Simulation summary

Within r2SCAN+rVV10 shifted to the HSE06 gap, NaLiPuBr6 [P-31c] is found to have a RI (long-wavelength limit) of 1.94, an electronic contribution to the dielectric constant of 3.77, an index of refraction at 589 nm of 2.17, an optical birefringence (λ → ∞) of 0.025, a Δn at 589 nm of 0.179 and a direct-transition absorption onset at α = 1 × 10⁴ cm⁻¹ of 2.12 eV.